Computed values

Compound & Space group & Theory & Remark & Net moment per formula unit [μB] \\
\hline
Nb$_2$MnFeIr$_2$Al$_2$ & P$\bar{4}$m2, no. 115 & DFT-LDA & another spin order may be lower & 0.83 \\
Fe3Co3Mn2 & Fmmm & HSE & another spin order may be lower & 21.49 \\
L10 PtZn & P4/mmm, no. 123 & r²SCAN & - & 0.00 \\
Mg$_2$SiSe$_4$ & Pna2$_1$, no. 33 & r²SCAN & - & 0.00 \\
MnFe5Sn2Ge2 & Cm & RPBE & another spin order may be lower & 11.12 \\
Hf$_5$MnSb$_2$ & I4/mcm, no. 140 & r²SCAN & the magnetic order is undecided & 1.81 \\
Hf$_2$Ta$_2$C$_3$ & C2/m, no. 12 & r²SCAN & - & 0.00 \\
TiWRuCo & P4mm & r²SCAN & another spin order may be lower & 1.35 \\
Li$_2$VO$_3$ & Cc, no. 9 & r²SCAN & - & 1.00 \\
Li$_6$VBr$_7$Cl & I4mm, no. 107 & GGA-PBEsol & another spin order may be lower & 3.0 \\
CsTiS$_2$ & Ama2, no. 40 & r2SCAN+rVV10 & - & 0.00 \\
K$_2$TeI$_6$ & P2$_1$/c, no. 14 & r2SCAN+rVV10 & - & 0.00 \\
GdAu$_2$Pb & Fm$\bar{3}$m, no. 225 & TASK & another spin order may be lower & 7.15 \\
Mn$_4$SSe$_3$ & Cm, no. 8 & HSE & not the ground state & 20.0 \\
Ca$_6$VS$_7$O & I4mm, no. 107 & HSE & another spin order may be lower & 1.00 \\
MnFe$_{11}$Pt$_4$Pd$_2$Ni$_2$ & I4mm, no. 107 & GGA-PBEsol & another spin order may be lower & 33.76 \\
YMnAl4 & Pmma & r²SCAN & - & 1.71 \\
Co$_2$AgCu$_2$In & P3m1, no. 156 & HSE & another spin order may be lower & 3.75 \\
V3FeAl2C2 & P3m1 & SCAN+rVV10 & another spin order may be lower & 1.90 \\
TlPbSe$_2$ & P4/mmm, no. 123 & r²SCAN & - & 0.00 \\
PbO$_2$ & P321, no. 150 & GGA-PBE & - & 0.00 \\
Ir$_3$WO$_8$ & Immm, no. 71 & GGA-PBEsol & - & 0.85 \\
Ca$_3$PaNp$_2$N$_6$ & C2/m, no. 12 & r²SCAN & - & 7.00 \\
SrNiC & C2/m, no. 12 & r²SCAN & the magnetic order is undecided & 0.11 \\